Compound, Symmetry, Functional, Result
NbVW2S8, Pmm2, r2SCAN+rVV10, DOS at E_F with SOC 0.30 per eV per atom; cohesive energy per atom with spin-orbit coupling (SOC) 5.33 eV atom⁻¹
triclinic TaRh4Pt7, P-1, r2SCAN, DOS at E_F with SOC 1.20 per eV per atom; cohesive energy per atom with spin-orbit coupling (SOC) 5.65 eV atom⁻¹
Y2Pt4AlSn3, P-4m2, r2SCAN, DOS at E_F with SOC 0.50 per eV per atom
tetragonal Ta2Ru5B2P, P4/mbm, r2SCAN, DOS at E_F with SOC 0.24 per eV per atom; cohesive energy per atom with spin-orbit coupling (SOC) 6.75 eV atom⁻¹
orthorhombic MgPd2Au5, Pbam, r2SCAN, DOS at E_F with SOC 0.24 per eV per atom
orthorhombic FeNiRhIr, Pmm2, r2SCAN, DOS at E_F with SOC 0.70 per eV per atom; cohesive energy per atom with spin-orbit coupling (SOC) 5.28 eV atom⁻¹
Cu2Fe3Sn(PO4)6, P1, r2SCAN+U, DOS at E_F with SOC 0.22 per eV per atom
rhombohedral CoTeS2, R-3m, r2SCAN, DOS at E_F with SOC 0.34 per eV per atom
tetragonal Hf3Ag4, I4/mmm, r2SCAN, DOS at E_F with SOC 0.32 per eV per atom
MgNiIrGa, F-43m, r2SCAN, DOS at E_F with SOC 0.34 per eV per atom
Hf3Zr4Fe2, P-1, r2SCAN, DOS at E_F with SOC 0.99 per eV per atom; cohesive energy per atom with spin-orbit coupling (SOC) 5.46 eV atom⁻¹
Mg4AgAu15, P4/mmm, r2SCAN, DOS at E_F with SOC 0.30 per eV per atom
orthorhombic NiInHfSe3, Cmcm, r2SCAN, DOS at E_F with SOC 0.28 per eV per atom
monoclinic TiTaTe4, P2/m, r2SCAN+rVV10, DOS at E_F with SOC 0.54 per eV per atom
tetragonal Pd12SnSb3, P4/mmm, r2SCAN, DOS at E_F with SOC 0.64 per eV per atom
tetragonal LuNiOsSi2, I-4m2, r2SCAN, DOS at E_F with SOC 0.36 per eV per atom; cohesive energy per atom with spin-orbit coupling (SOC) 5.95 eV atom⁻¹